LaBiO4 [C2/c], Cl on O's site, site 8f at 0.16 0.29 0.66, in equilibrium with the phases into which the crystal would decompose by r2SCAN with HSE06 band edges (remark: further charges may be stable) → defect formation energy ΔH_D,q (q = +1, E_F = E_V) 0.47 eV, defect formation energy ΔH_D,q (q = -1, E_F = E_V) 4.89 eV